Simulation summary

Formula & Symmetry & Method & Result \\
\hline
Hf3Pd2CuAl3 intermetallic & P-62m & r2SCAN & C11 238 GPa; C12 80.1 GPa; C13 141 GPa; C33 151 GPa; C44 102 GPa \\
PrOs4As12 (praseodymium osmium arsenide) & Im-3 & r2SCAN & C11 282 GPa; C12 76.2 GPa; C44 81.7 GPa \\